Computed values

elemental silicon (Si) / PBEsol / Grüneisen parameter at 300 K 0.412 / C_p(300 K) 19.98 J/(mol K) / entropy at 298.15 K 19.55 J/(mol K) [lab value: Grüneisen parameter = 0.44 (298 K, heat capacity taken from Debye model, expansion and bulk modulus), heat capacity = 20 J/(mol K) (cubic, single crystal), standard entropy = 18.83 J/(mol K) (298.15 K)]